Computed values

Crystal & Symmetry & System & Theory & Remark & Result \\
\hline
Rh₄Nd₄Ge₃ & C2/c & - & DFT-r2SCAN & - & shear modulus G 39.0 GPa; E 104 GPa; Poisson's ratio (μ) 0.34; D_calc 8.85 g cm⁻³; bulk modulus of elasticity 106 GPa; universal anisotropy index A^U 0.38 \\
Tl₃Tb₅ & I4/mcm & - & DFT-r2SCAN & - & ħω_p 1.30 eV; RMS Fermi velocity 1.85 ×10⁵ m/s; product of electrical resistivity ρ and carrier mean free path λ 59.6 ×10⁻¹⁶ Ω m²; lowest plasma frequency ωp 1.25 eV; largest principal plasma frequency 1.40 eV; product of resistivity and electron mean free path along the most favourable axis 51.9 ×10⁻¹⁶ Ω m² \\
Sc2Co3Zn & P63/mmc & - & DFT-r2SCAN & - & color coordinate L* 81; a* 3; CIE b* 0.00; chroma (C*ab) 3 \\
a-TaTiNbOx (Ta:Ti:Nb = 50:30:20) & - & - & r²SCAN+rVV10 & a learned potential made the glass & cv (harmonic, 500 K) 0.456 J/(g K); cv (harmonic, 600 K) 0.473 J/(g K) \\
SnSr₂O₄ & Cmce & point defect V_O, 8f position, fractional coordinates 0, 0.16, 0.05, synthesis conditions most favouring the defect & r²SCAN with HSE06 band edges & further charges may be stable & formation energy at the VBM for charge state +2 -4.31 eV; formation energy at the VBM for charge state +1 -1.23 eV; formation energy at the VBM for charge state 0 1.74 eV \\
TiAg₃NaTe₄ & P4̄3m & - & SevenNet-l3i5 (machine-learned potential) & - & polycrystalline P-wave velocity 2.622 km s⁻¹; speed of sound (shear waves, polycrystal) 1.050 km s⁻¹; θD from the mean sound velocity 110.9 K \\
Mg₃Cs₂Br₈ & C2/m & - & DFT-r2SCAN & - & bandgap (r2SCAN, SOC not included) 4.50 eV \\
2H-WSe2 & P63/mmc & +1.2% shear strain between [11-20] and [1-100] & r²SCAN+D3(BJ) & - & lowest optical phonon frequency at Γ (imaginary shown as negative) 22.20 cm-1 \\
HI₃O₈ & P2₁/c & - & r²SCAN+rVV10 & - & pressure coefficient of the band gap dE_g/dP -47.7 meV/GPa; calculated dE_g/d ln V 1.53 eV; calculated volume deformation potential of the minimum direct band gap 1.31 eV; bulk modulus of elasticity 32.0 GPa \\
Fm-3m Al(110) on P63/mmc YSF(10-10) & - & - & r²SCAN+rVV10 & - & shortest distance across the interface 1.86 angstrom; interfacial dipole energy 0.373 eV \\
Sc₇Te & Cmcm & point defect V_Sc×, at (0, 0.48, 0.11), Wyckoff 8f, μ_Sc at the Sc-rich limit & DFT-r2SCAN & ends as Te on Sc's site beside a vacancy of Te & unrelaxed formation energy E_f 2.00 eV; Δμ_tot 3.6 Bohr magnetons \\
Cu₂Sr₈Li₃Si₄I₂Cl₃ & R3̄m & - & r²SCAN+rVV10 & - & D_calc 3.72 g cm⁻³; cohesive energy (E_coh) 3.64 eV/atom \\
montebrasite (LiHAlPO₅) & - & point defect Si_Al (site 1 of 2), 1 in every 4 substituted & DFT (LDA) & - & calculated max. energy gap near EF 4.336 eV; calculated energy gap between occupied and unoccupied states 0.000 eV \\
Sn(100) on VC(110) & - & - & r²SCAN+rVV10 & - & metal–substrate distance 2.00 angstrom \\
AlGa₂ScN₄ & P4̄2m & - & DFT-PBEsol & - & formation enthalpy -1.04 eV/atom \\
CaGe2O5 & P-1 & Ca on Ge's site, site 1a at 0 0 0 & r²SCAN with HSE06 band edges & - & zero-phonon line for electron capture in charge state -1 2.50 eV; reorganization energy for electron capture by the q = -1 defect 1.31 eV; average phonon energy ⟨ħω⟩ for electron trapping at a defect of charge -1 65 meV; lower bound on the Huang–Rhys factor S for electron capture in charge state -1 20.3; classical electron capture barrier ΔEb (initial charge -1) 0.27 eV; emission peak energy for radiative electron capture in charge state -1 1.19 eV \\
Nb₄ZrC₄ & I4/m & - & DFT-r2SCAN & - & incompressibility 232 GPa \\
film of CdZnTe₂(100) [zincblende (110)] on BaZnOS(110) & - & - & r²SCAN+rVV10 & - & interfacial work of separation 0.64 J m⁻²; shortest distance across the interface 1.94 angstrom; interfacial dipole energy 0.43 eV \\
NpAuNa₂O₆ & C2/m & - & DFT-r2SCAN & - & average Bader volume of Na 8.7 Å^3; average Bader volume of Au 20.1 Å^3; average Bader volume of Np 13.5 Å^3; average Bader volume of O 15.1 Å^3 \\
MgZn2-type Na₂K & - & - & DFT-r2SCAN & - & imaginary dielectric function ε2 (interband only) at 0.5 eV 40; imaginary dielectric function ε2 (interband only) at 0.75 eV 12; imaginary dielectric function ε2 (interband only) at 1 eV 4.5; imaginary dielectric function ε2 (interband only) at 1.25 eV 2.2; imaginary dielectric function ε2 (interband only) at 1.5 eV 1.2; imaginary dielectric function ε2 (interband only) at 2 eV 0.58 \\
ZnAgRb₂F₆ & I4/mmm & - & DFT-r2SCAN & - & net magnetic moment μ 0.00 Bohr magnetons per atom \\
V₂CuK₂O₈ & P4bm & - & r²SCAN+U & - & D_calc 2.98 g cm⁻³; signed distance to the hull of all other phases (positive above) 128 meV/atom \\
C₆O₃N₆ & P6₃/m & (101̄1) surface & r²SCAN+D4 & - & specific surface energy 0.09 J m⁻² \\
AuNaO & I4/mmm & - & DFT-r2SCAN & - & average Bader volume of Na 8.5 Å^3; average Bader volume of Au 28.2 Å^3; average Bader volume of O 13.6 Å^3 \\